{"formula": "K2NiF4-type Ca2GeO4", "case": "aluminum atom occupying a germanium lattice site, in the growth that favours it most", "xc": "r2SCAN with HSE06 band edges", "remark": "further charges may be stable", "defect formation energy at the valence band maximum (q = +1) [eV]": 1.18}
{"formula": "orthorhombic Cd3ZnO4", "sg": "Pmn21, no. 31", "case": "manganese atom occupying a zinc lattice site, in the growth that favours it most", "xc": "r2SCAN with HSE06 band edges", "remark": "further charges may be stable; Its formation energy is below zero at every Fermi level, so either the crystal takes up this defect in bulk, or a competing phase that would limit it isn't listed", "defect formation energy at the valence band maximum (q = +3) [eV]": -2.98, "defect formation energy at the valence band maximum (q = +2) [eV]": -2.45, "defect formation energy at the valence band maximum (q = +1) [eV]": -1.45}